r2SCAN0 predicts that monoclinic BaZnGaF$_{7}$ (P2$_{1}$/c, No. 14) has a calculated min. direct gap of 8.80 eV, a crystallographic density D$_{x}$ of 5.21 g/cm3 and a signed distance to the hull of all other phases (positive above) of -4 meV atom⁻¹. r2SCAN+rVV10 predicts that monoclinic Sb$_{2}$OSe$_{2}$ (C2/m, No. 12) has a calculated min. direct gap of 1.17 eV and a calculated band-gap energy (incl. SOC) of 1.04 eV. r2SCAN+rVV10 gives RbS3 (P21/c) a calculated min. direct gap of 2.05 eV. r2SCAN+U gives cesium plutonium tantalum oxide (CsPuTaO6) (Imma, orthorhombic) a calculated min. direct gap of 1.18 eV. HSE06+D3 predicts that orthorhombic cesium vanadium trioxide (CsVO$_{3}$) (Pbcm, No. 57) has a calculated min. direct gap of 4.90 eV. HSE06 predicts that monoclinic K$_{2}$CdPuS$_{4}$ (P2/m, No. 10) has a calculated min. direct gap of 1.53 eV. HISS predicts that gahnite (zinc aluminate) (using the r²SCAN-relaxed structure) has a calculated min. direct gap of 7.13 eV. HSE06 gives GeO (P212121) a calculated min. direct gap of 1.68 eV, a crystallographic density D$_{x}$ of 4.67 g/cm3 and a signed distance to the hull of all other phases (positive above) of 177 meV atom⁻¹. HSE06 predicts that trigonal Li$_{2}$Pb$_{2}$NpO$_{6}$ (P$\bar{3}$, No. 147) has a calculated min. direct gap of 3.33 eV. HSE06 gives orthorhombic RbCa$_{2}$Cl$_{5}$ (Immm, No. 71) a calculated min. direct gap of 6.24 eV and a calculated band-gap energy (incl. SOC) of 6.23 eV. HSE06 predicts that tetragonal KPuTe$_{4}$ (P4/nbm, No. 125) has a calculated min. direct gap of 1.16 eV. HSE06 predicts that monoclinic AgFeF$_{5}$ (C2/c, No. 15) has a calculated min. direct gap of 3.01 eV. HSE06 gives C11H14N2O4S (P21) a calculated min. direct gap of 4.23 eV and a calculated band-gap energy (incl. SOC) of 4.06 eV. HSE06 predicts that Au2Se3 (C2/c) has a calculated min. direct gap of 0.61 eV, a calculated band-gap energy (incl. SOC) of 0.49 eV and a calculated lowest direct bandgap including spin-orbit interaction of 0.63 eV. HSE06 predicts that tetragonal LiCa$_{2}$FeN$_{2}$ (P4$_{2}$/mnm, No. 136) has a calculated min. direct gap of 1.96 eV. HSE06 gives monoclinic AuSi$_{7}$O$_{16}$ (C2, No. 5) a calculated min. direct gap of 1.08 eV. HSE06 predicts that CaFe2O2(AsO4)2 (C2/m) has a calculated min. direct gap of 2.11 eV. HSE06 predicts that monoclinic K$_{2}$CaP$_{2}$O$_{6}$ (C2/m, No. 12) has a calculated min. direct gap of 7.21 eV and a calculated band-gap energy (incl. SOC) of 6.57 eV. HSE06 predicts that orthorhombic TlScP$_{2}$S$_{6}$ (Fdd2, No. 43) has a calculated min. direct gap of 3.31 eV, a calculated band-gap energy (incl. SOC) of 3.26 eV and a calculated lowest direct bandgap including spin-orbit interaction of 3.29 eV. HSE06 gives orthorhombic Ga$_{2}$SnO$_{4}$ (Ama2, No. 40) a calculated min. direct gap of 4.22 eV, a calculated band-gap energy (incl. SOC) of 4.15 eV and a calculated lowest direct bandgap including spin-orbit interaction of 4.21 eV. HSE06 predicts that tetragonal CH$_{3}$EuO$_{7}$S (P4$_{3}$, No. 78) has a calculated min. direct gap of 2.83 eV. r2SCAN+rVV10 gives Zn3HfS5 (Pmma) a calculated min. direct gap of 1.49 eV. HSE06 predicts that PbTmCuSe3 (Pnma) (remark: 4f levels left out) has a calculated min. direct gap of 2.15 eV. HSE06 gives monoclinic ordered In$_{0.5}$Ga$_{0.5}$F$_{2}$ (C2/c, No. 15) a calculated min. direct gap of 2.87 eV and a calculated band-gap energy (incl. SOC) of 2.86 eV. HSE06 predicts that orthorhombic Be$_{2}$WMoN$_{4}$ (Pmn2$_{1}$, No. 31) has a calculated min. direct gap of 1.93 eV. HSE06 predicts that PdSe2O7 (I4/m) has a calculated min. direct gap of 2.27 eV and a calculated band-gap energy (incl. SOC) of 2.27 eV. HSE06 predicts that SrTe2F10 (C2/c) has a calculated min. direct gap of 6.71 eV, a calculated band-gap energy (incl. SOC) of 6.46 eV and a calculated lowest direct bandgap including spin-orbit interaction of 6.60 eV. HSE06 predicts that trigonal Tl$_{2}$CuVCl$_{6}$ (P$\bar{3}$m1, No. 164) has a calculated min. direct gap of 1.76 eV and a calculated band-gap energy (incl. SOC) of 1.67 eV. HSE06 predicts that Cs3KCr2O8 (P-3m1) has a calculated min. direct gap of 4.58 eV and a calculated band-gap energy (incl. SOC) of 4.55 eV. In the lab, AgAlTe2 (I-42d) shows a band gap of 2.27 eV (chalcopyrite, direct). HSE06 predicts that AgAlTe2 (I-42d) has a calculated min. direct gap of 2.12 eV. r2SCAN predicts that tetragonal SrAgSF (P4/nmm, No. 129) has a calculated min. direct gap of 1.70 eV. HSE06 gives monoclinic BaFeNpO$_{5}$ (C2/c, No. 15) a calculated min. direct gap of 2.11 eV.